Within r2SCAN meta-GGA, Mo5Ge3 (I4/mcm) (+0.75% shear strain between [100] and [001]) is found to have a density of states within about 0.4 eV of the Fermi level of 0.634 states/eV per atom, an energy relative to the unstrained cell of 0.243 meV/atom and a shear stress of 0.698 GPa.

PtPd₃Au₂ (P4/mmm, No. 123) was studied in MACE-MPA-0 (machine-learned potential), where its energy of formation equals -0.1 eV per atom.

Within r2SCAN+rVV10, Ba₂MgIn₂Sb₄ (C2/m, No. 12) is found to have an elastic constant (C46) of 5.4 GPa.

Within r2SCAN+rVV10, Sr6As2PS (P21/c) is found to have a magnetisation of 0.035 T and a spin polarisation at Fermi level of 91 %.

Within r2SCAN meta-GGA, Ba9Ge4O (I4/m) (at 300 K) is found to have a cubic forces at classical thermal displacements percent of harmonic of 20, a four phonon percent of heat carrying phonons scattering of 15 and a tunnelling percent of conductivity of 31.

Within MACE-MPA-0 (machine-learned potential), MgPdRuGe₂ (I-4m2, No. 119) (remark: without LO-TO splitting) is found to have a top optical phonon of 268 cm⁻¹.

Within G₀W₀@r2SCAN, In₂Te₃ (indium(III) telluride) (Imm2, No. 44) (using the r2SCAN-rVV10 relaxed structure) is found to have a computed band gap of 1.1 eV. In the lab, In2Te3 (F-43m) shows a band gap of 1.2 eV.

Within an independent-particle absorption spectrum (r2SCAN, shifted to HSE06's gap), BaY₂ZrTe₆ (P-31m, No. 162) (remark: by direct transitions alone, 0.40 eV above the indirect gap) is found to have a photon energy at which absorption reaches 1 per μm of 1.64 eV.

Sr₂SnSe₂S₂ (P2₁/m, No. 11) was studied in HSE06 hybrid DFT, where its computed least direct gap equals 2.36 eV, its computed band gap with spin-orbit coupling equals 2.34 eV and its computed least direct gap with spin-orbit coupling equals 2.34 eV.

Bi on In's site in BiInO3 (Pna21) was studied in r2SCAN with HSE06 band edges (remark: further charges may be stable), where its emission width at 300 K (electron capture at charge +2) equals 0.66 eV.

Within r2SCAN meta-GGA, Mg₃MoN₄ (P-62m, No. 189) is found to have a shear modulus of 105 GPa and a Young's modulus of 258 GPa.

Sr₃Lu(BO₃)₃ (R-3, No. 148) (site: Lu2) was studied in r2SCAN+U ΔSCF, scaled to measurement, where its energy of Ce³⁺'s 5d-4f emission equals 2.63 eV.

Na2CdSe2 (P3m1) was studied in r2SCAN+rVV10, where its electron density of states mass equals 0.14 m_e, its effective density of conduction states at 300 K equals 1.3e+18 per cm³, its distance to the next conduction band equals 3.12 eV, its hole mass equals 0.99 m_e, its hole density of states mass equals 1.2 m_e and its effective density of valence states at 300 K equals 3.1e+19 per cm³.

Within WC, PdPtH₆ (R-3, No. 148) is found to have a lowest optical phonon at the zone centre (negative if imaginary) of 106.3 cm⁻¹.

Within r2SCAN+U, LaCr3Ti4O12 (Im-3) is found to have a mean Bader basin volume (La) of 16.0 Å³, a mean Bader basin volume (Cr) of 10.6 Å³, a mean Bader basin volume (Ti) of 7.0 Å³ and a mean Bader basin volume (O) of 11.6 Å³.

Within HSE06 hybrid DFT, Ag2GaAlSe4 (I-4) is found to have a volume of 25 Å³ per atom.

RhPt3 (P4/mmm) was studied in r2SCAN meta-GGA, where its unscreened plasma energy of free electrons equals 7.49 eV, its least unscreened plasma energy over polarisations equals 6.98 eV, its plasmonic quality −ε1/ε2 at 633 nm equals 0.94, its sunlight absorbed by an opaque piece equals 20 %, its daylight through a 10 nm film equals 15 % and its width of hyperbolic range equals 0.00 eV.

Within r2SCAN meta-GGA, Sc₄GaSiN₂ (P-6m2, No. 187) is found to have a field gradient Vzz (N) of 0.29 ×10²¹ V/m², a field gradient's asymmetry (N) of 0.00, a quadrupole coupling size (N) of 0.142 MHz and a highest NQR line (N) of 0.106 MHz.

BaTi₁₀S₁₆ (P-1, No. 2) was studied in r2SCAN meta-GGA, where its nearest neighbours (Ti–S) equals 2.38 Å and its nearest neighbours (Ba–S) equals 3.34 Å.

Within r2SCAN + spin-orbit coupling, 3R-tantalum carbosulfide (remark: The undoped crystal's own electrons and holes change the coefficient by 10 μV/K or more up to 10²¹ per cm³ at 300 K, up to 10²¹ at 600 K and up to 10²¹ at 900 K, and the second set's often at heavier doping and lower temperature too. Those values, of which some even have their sign reversed, hang on the overlap, and on giving electrons and holes the same relaxation time. r2SCAN can close a real gap) is found to have a undoped Seebeck coefficient (a, 300 K) of -12 μV/K, a undoped Seebeck coefficient (a, 600 K) of -20 μV/K, a undoped Seebeck coefficient (a, 900 K) of -24 μV/K and a undoped Seebeck coefficient (c, 600 K) of 9 μV/K.

CaAg₄In₂ (R-3m, No. 166) was studied in r2SCAN meta-GGA, where its nearest neighbours (Ag–In) equals 2.81 Å and its nearest neighbours (Ca–Ag) equals 3.24 Å.

NbMoGaC (P6₃mc, No. 186) was studied in r2SCAN meta-GGA, where its quadrupole coupling size (Mo) equals 0.319 MHz, its highest NQR line (Mo) equals 0.096 MHz, its field gradient Vzz (Ga) equals -12.4 ×10²¹ V/m², its field gradient's asymmetry (Ga) equals 0.00, its quadrupole coupling size (Ga) equals 51.5 MHz and its highest NQR line (Ga) equals 25.7 MHz.

Within r2SCAN meta-GGA, La₂GaSi (P2₁/m, No. 11) is found to have an energy of formation of -0.8 eV per atom.

Within GGA-PBEsol, Cd₄HgSSe₄ (R3m, No. 160) ((0001)-plane biaxial strain: +1.6%) is found to have a volume of 28 Å³ per atom.